Within DFT-r2SCAN, Ta3B2S3 (space group P3m1) is found to have a unit cell volume of 118.4 Å³ and a number of formula units Z of 1.

Within SCAN, ZrAuCuSn (space group Pmmm, orthorhombic) is found to have a cell volume of 72.19 Å³ and a number of atoms in the cell of 4.

Within PET-OMAD-S (machine-learned potential), chalcopyrite AgAlTe2 is found to have a cell volume V of 480.3 Å³ and a number of atoms in the cell of 16.

BaSrHfTiO6 (space group Pmmm, orthorhombic) was studied in DFT-PBEsol, where its conventional cell volume equals 131.3 Å³, its number of formula units Z equals 1 and its volume per atom equals 13.13 Å³.

LiPbAcO4 (space group P4/nmm, tetragonal) was studied in DFT-r2SCAN, where its unit cell volume (Z = 2) equals 211.1 Å³ and its volume per atom equals 15.08 Å³.

Na2HgBr2I2 (space group P1, triclinic) was studied in DFT-PBEsol, where its conventional cell volume (Z = 1) equals 269.5 Å³.

Within DFT-PBE, alpha-AgGaO2 (space group R-3m) is found to have a unit cell volume (hexagonal axes) of 149.8 Å³ and a number of formula units Z of 3.

Within rev-vdW-DF2, Cs3Cl2 (space group R-3m) is found to have a unit cell volume (hexagonal axes, Z = 3) of 803.4 Å³.

CoNi (space group Pmmn) was studied in DFT-r2SCAN, where its unit cell volume equals 42.36 Å³ and its number of formula units Z equals 2.

Sc8C3NS4 (space group R-3m, rhombohedral) was studied in DFT-r2SCAN, where its volume of the unit cell (hexagonal axes, 48 atoms) equals 718.6 Å³ and its volume per atom equals 14.97 Å³.

OsPdSb (space group F-43m, cubic) was studied in r2SCAN+SOC, where its cell volume V equals 224.1 Å³ and its number of formula units Z equals 4.

Within r2SCAN+rVV10, MgTaO4 (space group P-1, triclinic) is found to have a cell volume of 141.0 Å³ and a number of atoms in the cell of 12.

(Te2S2)(SO3F)2 (space group P-1) was studied in HSE06+D3, where its unit cell volume equals 248.5 Å³ and its number of atoms in the cell equals 14.

C15 NbCo2 was studied in OFR2, where its unit-cell volume equals 292.6 Å³, its number of formula units Z equals 8 and its volume per atom equals 12.19 Å³.

HfZr2WBr12 (space group R-3m, rhombohedral) was studied in DFT (LDA), where its conventional cell volume (hexagonal axes, 48 atoms) equals 1619 Å³ and its volume per atom equals 33.73 Å³.

Within SevenNet-l3i5 (machine-learned potential), In6P2SbAs3 (space group Pm) is found to have a volume of the unit cell (Z = 1) of 355.2 Å³.

HfZn3AlGa2 (space group C2/m, monoclinic) was studied in OFR2, where its volume of the unit cell (14 atoms) equals 243.5 Å³.

Within DFT-PBEsol, Ge3Si3N8 (space group Pm) is found to have a unit cell volume (14 atoms) of 159.4 Å³.

hexagonal FeGe was studied in DFT (LDA), where its unit cell volume (6 atoms) equals 80.11 Å³.

Ca2O(OH)2 (space group R-3m, rhombohedral) was studied in r2SCAN+rVV10, where its unit cell volume (hexagonal axes) equals 236.9 Å³, its number of formula units Z equals 3 and its volume per atom equals 11.28 Å³.

A15 V3Al was studied in GAM, where its unit-cell volume (Z = 2) equals 111.0 Å³.

Cs2Cd3OS3 (space group C2, monoclinic) was studied in r2SCANh, where its unit cell volume equals 1015 Å³, its number of formula units Z equals 4 and its volume per atom equals 28.20 Å³.

Within DFT-PBE, Ga2AlSb3 (space group P3m1) is found to have a unit cell volume (Z = 1) of 180.7 Å³ and a volume per atom of 30.12 Å³.

Within DFT-r2SCAN, Ba2SrF6 (space group P-62m, hexagonal) is found to have a conventional cell volume of 148.7 Å³, a number of formula units Z of 1 and a volume per atom of 16.52 Å³.